Formula & Symmetry & Theory & Result \\
\hline
orthorhombic Pt$_{3}$Ni & Pnma & r²SCAN & Ni 3d orbital occupancy per atom 8.7; barycentre of the filled part of the Ni 3d band referenced to the Fermi energy -2.24 eV; Pt 5d orbital occupancy per atom 9.0; barycentre of the filled part of the Pt 5d band referenced to the Fermi energy -3.54 eV \\
rhombohedral Ir (iridium) & R$\bar{3}$m & r²SCAN & Ir 5d orbital occupancy per atom 7.8; barycentre of the filled part of the Ir 5d band referenced to the Fermi energy -3.61 eV \\
orthorhombic Cu$_{4}$LaCa & Immm & r²SCAN & La 5d orbital occupancy per atom 2.6; barycentre of the filled part of the La 5d band referenced to the Fermi energy -2.37 eV; La 4f orbital occupancy per atom 0.2; barycentre of the filled part of the La 4f band referenced to the Fermi energy -2.03 eV; Cu 3d orbital occupancy per atom 9.8; barycentre of the filled part of the Cu 3d band referenced to the Fermi energy -3.14 eV \\
monoclinic Ag$_{2}$CuBa$_{6}$ & P2$_{1}$/c & r²SCAN & Ba 5p orbital occupancy per atom 6.0; barycentre of the filled part of the Ba 5p band referenced to the Fermi energy -14.59 eV; Cu 3d orbital occupancy per atom 9.9; barycentre of the filled part of the Cu 3d band referenced to the Fermi energy -3.13 eV; Ag 4d orbital occupancy per atom 9.9; barycentre of the filled part of the Ag 4d band referenced to the Fermi energy -4.86 eV \\
BiGaO3 & Pcca & r²SCAN & Ga 4p orbital occupancy per atom 0.8; centroid of the occupied Ga 4p PDOS (E$_{VBM}$ = 0) -3.84 eV; O 2p orbital occupancy per atom 5.0; centroid of the occupied O 2p PDOS (E$_{VBM}$ = 0) -2.70 eV \\
monoclinic CoCu$_{2}$F$_{9}$ & C2/m & r2SCAN+U & Cu 3d orbital occupancy per atom 8.6; centroid of the occupied Cu 3d PDOS (E$_{VBM}$ = 0) -3.30 eV; Co 3d orbital occupancy per atom 6.6; centroid of the occupied Co 3d PDOS (E$_{VBM}$ = 0) -4.43 eV; F 2p orbital occupancy per atom 5.6; centroid of the occupied F 2p PDOS (E$_{VBM}$ = 0) -2.14 eV \\
orthorhombic Ru$_{2}$LaC$_{2}$ & Fddd & r²SCAN & La 5d orbital occupancy per atom 2.0; barycentre of the filled part of the La 5d band referenced to the Fermi energy -3.23 eV; La 4f orbital occupancy per atom 0.2; barycentre of the filled part of the La 4f band referenced to the Fermi energy -2.28 eV; Ru 4d orbital occupancy per atom 6.7; barycentre of the filled part of the Ru 4d band referenced to the Fermi energy -3.57 eV \\
tetragonal Al$_{4}$Au$_{4}$La & P4$_{2}$/nmc & r²SCAN & Al 3p orbital occupancy per atom 2.4; barycentre of the filled part of the Al 3p band referenced to the Fermi energy -3.68 eV \\